| crystal | functional | unit cell volume [Å³] | number of formula units Z |
|---|---|---|---|
| rutile-type silica | DFT (PBEsol) | 47.19 | 2 |